First-principles data

r2SCAN meta-GGA predicts that C40 CrSi2 in P6222 has a mean Cr Bader volume of 9.9 Å3 and a mean Si Bader volume of 12.4 Å3.

r2SCAN+rVV10 predicts that C12H8CdI2N4O in P2_1, monoclinic has a number of 4d electrons per cadmium atom in filled states of 10, a band center ε_4d − E_VBM of occupied Cd states of -7.08 eV, a number of 2p electrons per carbon atom in filled states of 2.6, a band center ε_2p − E_VBM of occupied C states of -5.46 eV, a number of 2p electrons per oxygen atom in filled states of 3.9 and a band center ε_2p − E_VBM of occupied O states of -6.47 eV.

HSE06 hybrid DFT predicts that YAsTe in Pnma has a theoretical band gap of 0.57 eV.

r2SCAN meta-GGA gives Rb5KAu6 in Immm, orthorhombic a theoretical minimum direct band gap with spin-orbit coupling of 1.03 eV.

r2SCAN+SOC predicts that Co3PdGa4 in Pmmm, orthorhombic has an orbital magnetic moment of palladium with spins along the b axis of 0.004 μB and a m_orb(Pd) for M ∥ c of 0.004 μB.

r2SCAN meta-GGA predicts that Sc3Zn4Ga4 in Immm, orthorhombic has a shear modulus of 51.3 GPa, an elastic modulus of 129 GPa, a lateral contraction ratio ν of 0.26, a mass density of 6.03 g/cm^3, a bulk modulus of elasticity of 86.4 GPa and a universal anisotropy of 1.1.

r2SCAN meta-GGA predicts that CsC8 in P6/mmm, hexagonal has a ħω_p,a of 4.7 eV and a c-axis plasma frequency of 0.92 eV. In the lab, CsC8 (phase not stated) shows a plasma energy of 2 eV (single crystal, along c, approximate, effective Drude value, E parallel to c, polarized optical reflectance).

r2SCAN meta-GGA gives the Co5Ni2(001) surface in C2/m, monoclinic (Co-terminated, with Ni, Co, Co and Co beneath) a surface energy σ of 2.66 J/m².

HSE06 hybrid DFT predicts that ZnBeS2 in I-42d, tetragonal has a theoretical band gap of 4.15 eV.

r2SCAN meta-GGA predicts that KNa2PO3S in Cm, monoclinic has an energy above the convex hull of 14 meV atom⁻¹, a cohesion energy of 4.31 eV atom⁻¹ and a mass density of 2.48 g/cm^3.

r2SCAN meta-GGA gives La4RuSn3 in Pmm2 a bulk resistivity times mean free path along the axis where the product is largest of 54.9 ×10⁻¹⁶ Ω m² and a charge-current spin polarization Pj of 3 %.

r2SCAN+rVV10 predicts that C16H14CuI2N2O5 in P-1, triclinic has an electric field gradient Vzz at Cu of -13.1 ×10²¹ V/m², a copper electric field gradient (EFG) asymmetry parameter of 0.97, a magnitude of the Cu quadrupole coupling constant of 69.8 MHz and a highest nuclear quadrupole resonance frequency of copper of 40.1 MHz.

r2SCAN meta-GGA predicts that Y3Ir2PdAl3 in P-62m, hexagonal (remark: metallic, and in good metals electrons carry most of the heat) has a K/μ of 3.11, a compressional wave velocity of 4.61 km/s, a transverse sound velocity of 2.19 km/s, an average speed of sound of 2.46 km/s, a θD of 273 K and a κph,min of 0.70 W m⁻¹ K⁻¹.

r2SCAN+rVV10 gives Rb2Pd4U6Se17 in P4/mnc, tetragonal a theoretical band gap of 0.21 eV.

r2SCAN meta-GGA predicts that Na2MnTi2Se6 in C2/m, monoclinic has a formation energy per atom of -1.26 eV atom⁻¹.

r2SCAN meta-GGA predicts that Sr2PdPt2 in C2/c, monoclinic has a magnitude of the Pd quadrupole coupling constant of 113 MHz and a highest nuclear quadrupole resonance frequency of palladium of 33.6 MHz.

r2SCAN meta-GGA gives Sc6InGa2 in Immm, orthorhombic a Sc 3d contribution to N(EF) in states per eV per Sc atom of 0.85, an In 5s contribution to N(EF) in states per eV per In atom of 0.010, an In 5p contribution to N(EF) in states per eV per In atom of 0.079, a Ga 4s contribution to N(EF) in states per eV per Ga atom of 0.010 and a Ga 4p contribution to N(EF) in states per eV per Ga atom of 0.17.

HSE06 hybrid DFT gives Ac3Al2CrO9 in P-3m1, trigonal a theoretical smallest direct band-gap energy Eg,dir of 5.05 eV and a bandgap calculated with spin–orbit coupling (SOC) of 4.83 eV.

DFT-LDA gives Heusler Pd2ZrSn a formation energy per atom of -0.77 eV atom⁻¹.

r2SCAN+rVV10 gives Rb3Mg2NpSe6 in C2/m, monoclinic a DOS effective mass md* of the conduction band of 6.0 m_0, an effective density of states at the conduction band edge at 300 K of 3.7e+20 cm^-3, a ΔE to next CB (same spin) of 0.01 eV, a hole effective mass of 6.7 m_0, a hole DOS mass mdh of 5.5 m_0 and a hole effective density of states (Nv) at 300 K of 3.2e+20 cm^-3.

r2SCAN meta-GGA gives UO3 in C2/c, monoclinic a net magnetization of 0.00 μ_B/atom.

HSE06+SOC predicts that Sc2Se3 in Fddd has an intrinsic thermopower at 600 K with a scattering rate proportional to the density of states of 342 μV/K and an intrinsic thermopower at 900 K with a scattering rate proportional to the density of states of 210 μV/K.

r2SCAN meta-GGA gives Y4CuAg2Zn in R-3m, rhombohedral a CIE 1976 lightness of 72, a CIE 1976 a* coordinate of 0.00, a b* (CIELAB color) of 10 and a CIELAB chroma of 10.

GGA-PBEsol gives PdNiGa in P4/nmm, tetragonal an electronic density of states near the Fermi level (within about 0.4 eV) of 0.669 states/eV per atom.